## MnFe2PtNi8 [Pmmm, orthorhombic]
WC results
volume of the conventional unit cell (12 atoms): 134.2 Å³

## TaPtSe4 [P2/m, monoclinic]
vdW-DF results
volume of the conventional unit cell: 153.1 Å³
number of formula units Z: 1
volume per atom: 25.52 Å³

## Nb2GaC MAX phase
GGA-PBEsol results
volume of the unit cell (Z = 2): 113.4 Å³

## wurtzite MgS [P63mc]
GGA-PBEsol results
unit-cell volume: 90.09 Å³
number of atoms in the cell: 4
volume per atom: 22.52 Å³